Simulation summary

Task: estimate the DFT-HSE06 result for Ba₅BiSbO₂ (P4/mmm).
Answer: calculated Eg^dir 0.82 eV, calculated band gap with SOC 0.52 eV and calculated smallest same-k valence-to-conduction gap with SOC 0.52 eV

Q: What does DFT-r2SCAN give for CrMn₂Si₆ (C222)?
A: The convex hull distance ΔE_hull is 82 meV per atom, the atomization energy per atom is 4.38 eV atom⁻¹ and the ρ_calc is 5.26 g/cm^3.

Q: What does DFT-r2SCAN give for ScZn₁₂ (I4/mmm)?
A: The phonon contribution to the Helmholtz free energy (T = 50 K) is 26 meV per atom, the phonon contribution to the Helmholtz free energy (T = 100 K) is 21 meV per atom, the phonon contribution to the Helmholtz free energy (T = 200 K) is -1 meV per atom, the phonon contribution to the Helmholtz free energy (T = 298 K) is -35 meV per atom, the phonon contribution to the Helmholtz free energy (T = 600 K) is -182 meV per atom and the phonon contribution to the Helmholtz free energy (T = 1000 K) is -436 meV per atom.

Q: What does DFT-HSE06 give for K2NaInCl4 (P2/m)?
A: The calculated Eg^dir is 4.07 eV and the calculated band gap with SOC is 3.87 eV.

Q: What does HISS give for Zr₃Pt₂AuAl₃ (P31m)?
A: The electronic DOS in a window of about ±0.4 eV centered on the Fermi energy is 0.364 states/eV per atom.

Q: What does DFT-r2SCAN give for Sr₄PtZn₃ (Pmm2)?
A: The absorption cross section per unit volume of a small sphere in water from 400 to 700 nm is 39 μm²/μm³ and the absorption cross section per unit volume of a small sphere in water from 700 to 1350 nm is 6.7 μm²/μm³.

Task: estimate the DFT-r2SCAN result for CrNiIr2 (Pmmm) (remark: metallic, and in good metals electrons carry most of the heat).
Answer: B/G 1.70, longitudinal sound velocity 5.33 km/s, shear wave velocity 3.06 km/s, mean sound speed 3.40 km/s, Debye temperature 432 K and glass limit of κ_lat 1.2 W m⁻¹ K⁻¹

Task: estimate the DD-r²SCANH+SOC result for Ga3AlP4 (P-4m2).
Answer: calculated lowest direct band-gap energy E_dir 2.433 eV

Q: What does DFT-HSE06 give for BaAg₂SiS₄ (I222)?
A: The calculated bandgap is 1.96 eV.
Measurements on BaAg2SiS4 (tetragonal, I-42m) find a band gap of 2.2 eV.

Task: estimate the r²SCAN+rVV10 result for Na₂MnTe₂ (Ibam) (at 300 K).
Answer: phonon frequency at which cumulative κ_lat reaches 50% of the total 26 cm^-1 and phonon frequency at which cumulative κ_lat reaches 90% of the total 62 cm^-1

Task: estimate the rev-vdW-DF2 result for V₅W₄ (I4/mmm).
Answer: electronic DOS in a window of about ±0.4 eV centered on the Fermi energy 1.045 states/eV per atom

Task: estimate the DFT-r2SCAN result for MgMnPd₆ (P4/mmm).
Answer: average QTAIM atomic volume of Mg 5.4 Å³, average QTAIM atomic volume of Mn 10.8 Å³ and average QTAIM atomic volume of Pd 17.3 Å³

Task: estimate the DFT-r2SCAN result for Sr2ScNbO6 (Fm-3m).
Answer: static relative permittivity 119.1

Q: What does LDA+U give for AlCl₃ (R3̄) (on the lattice of CoCl3)?
A: The calculated bandgap is 4.99 eV.

Task: estimate the r²SCAN+rVV10 result for BaLaIr (R3̄m).
Answer: DOS(EF) 0.52 per eV per atom

Task: estimate the DFT-r2SCAN result for Mg and Zn on each other's sites in Sr2Mg12Zn7 (P-6) (charge: 0).
Answer: E_f (close antisite pair) 0.28 eV

Q: What does DFT-r2SCAN give for Cu₃AmS₃ (P3̄1m)?
A: The ΔHf is -0.89 eV atom⁻¹.

Q: What does DFT-r2SCAN give for LaYPd₄Al₂ (P6̄m2)?
A: The absorption cross section per unit volume of a small sphere in water from 400 to 700 nm is 26 μm²/μm³ and the absorption cross section per unit volume of a small sphere in water from 700 to 1350 nm is 4.9 μm²/μm³.

Q: What does r²SCAN+DMFT at 600 K give for CaNiBN (P4/nmm)?
A: The spectral weight on magnetic ions normalised to the total at the poorer edge of the DMFT energy gap, assigned 0 if there is no gap or a broad band sets it is 0.00 %.

Task: estimate the r²SCAN + SOC result for holes in MgHgSn₂P₄ (I4̄) (remark: The undoped crystal's own electrons and holes change the coefficient by 10 μV/K or more up to 10¹⁸ per cm³ at 900 K, and the second set's often at heavier doping and lower temperature too. Those values hang on the gap, and on giving electrons and holes the same relaxation time. r2SCAN usually makes a gap too narrow. HSE06 gives these bands a gap of 1.33 eV).
Answer: Seebeck coefficient at 300 K and a carrier concentration of 1e+18 cm⁻³ 540 uV/K, Seebeck coefficient at 300 K and a carrier concentration of 1e+19 cm⁻³ 345 uV/K, Seebeck coefficient at 300 K and a carrier concentration of 1e+20 cm⁻³ 173 uV/K and Seebeck coefficient at 300 K and a carrier concentration of 1e+21 cm⁻³ 56 uV/K

Q: What does DFT-r2SCAN give for La₂PtAu₃Zn₄ (P4̄m2)?
A: The real permittivity ε′ at 633 nm is -7.6 and the imaginary part of the dielectric function at 633 nm is 13.

Q: What does r²SCAN+rVV10 give for Al3Sc(111) on Ti-ended PbTiO3(100) (tetragonal perovskite structure) (remark: this method failed its lab check)?
A: The ideal work of separation is 1.34 J/m2, the work of adhesion Wad (at most 2γ_metal) is 1.34 J/m2 and the equilibrium contact angle is 96 deg.

Task: estimate the r²SCAN+rVV10 with HSE06 band edges result for N on the Te site in CuGa₂AsTe₂ (I4̄m2) (in the growth that favours it most).
Answer: E_form (EF at midgap) 2.24 eV

Task: estimate the r²SCAN shifted to the HSE06 gap result for Na₂NiH₆ (Fm3̄m).
Answer: photon energy hν at the 10 per micron onset of direct absorption 5.38 eV, α_dir(589 nm) 0.00 per μm and ideal solar cell efficiency for a 0.5 μm thick absorber with direct absorption only 0.0 %